Calculated properties

With r²SCAN, we obtain for RbCN (R3m) a unit cell volume (hexagonal axes) of 196.0 Å³ and a number of formula units Z of 3.

Calculations on Cu2InSn (#59) with PBEsol yield a unit cell volume (Z = 2) of 145.2 Å³.

Calculations on Ge3Sb2Se3Te3 (#12) with SevenNet-l3i5 (machine-learned potential) yield a unit cell volume of 615.6 Å³ and a number of formula units Z of 2.

With r2SCAN+rVV10, we obtain for Cu2WTe4 (I-42m) a unit cell volume (14 atoms) of 389.3 Å³.

Calculations on Co2PdSi2 (#127) with PET-OMat-S (machine-learned potential) yield a unit cell volume of 118.7 Å³ and a number of formula units Z of 2.

Calculations on CoSe (R-3m) with rVV10 yield a unit cell volume (hexagonal axes) of 227.5 Å³, a number of atoms in the cell of 12 and a volume per atom of 18.96 Å³.

Calculations on La2YScO6 (Pm) with SevenNet-l3i5 (machine-learned potential) yield a unit cell volume (Z = 1) of 170.2 Å³ and a volume per atom of 17.02 Å³.

Calculations on Na3AlP2 (#72) with r²SCAN yield a unit cell volume of 535.4 Å³ and a number of atoms in the cell of 24.

Calculations on Rh5Zn4Al (#123) with r²SCAN yield a unit cell volume of 132.6 Å³ and a number of atoms in the cell of 10.

Calculations on NaCeF4 (I41/amd) with r2SCAN+U yield a unit cell volume of 353.0 Å³ and a number of atoms in the cell of 24.

Calculations on YAlO3 (R-3) with SevenNet-0 (machine-learned potential) yield a unit cell volume (hexagonal axes, 30 atoms) of 348.0 Å³.

With LDA, we obtain for zincblende CdSe (#216) a unit cell volume of 218.7 Å³, a number of formula units Z of 4 and a volume per atom of 27.34 Å³.